| formula | functional | remark | unrelaxed work of separation [J/m²] | spacing [Å] | work function of the contact [eV] | change of vacuum level on adding the sheet [eV] |
|---|---|---|---|---|---|---|
| 1L-PbI₂/TiN(100) | r2SCAN+rVV10 | - | 0.375 | 3.27 | 2.84 | 0.622 |
| monolayer GeS on W(110) | r2SCAN+rVV10 | the sheet didn't stay whole | 3.22 | 2.23 | 4.91 | -0.276 |